Calculated properties

formula & space group & functional & absorption threshold for vertical transitions at α = 1 μm⁻¹ [eV] & calculated onset energy in excess of the band gap E$_{g}$ [eV] & absorption threshold for vertical transitions at α = 10 μm⁻¹ [eV] & optical absorption coefficient for vertical transitions at a wavelength of 589 nm [per μm] & theoretical maximum power conversion efficiency of a 0.5 μm thick solar cell from direct absorption [%] \\
\hline
Rb2LiRh3F12 & R-3m & r²SCAN shifted to the HSE06 gap & 3.65 & 0.07 & 3.85 & 0.00 & 0.7 \\